DFT results

- monolayer MoTe2/Hf(0001) interface: r²SCAN+rVV10 ideal work of separation (unrelaxed) 1.54 J/m2, equilibrium interlayer distance deq 2.67 Å, contact work function 4.55 eV, shift of the vacuum level caused by the 2D overlayer -0.279 eV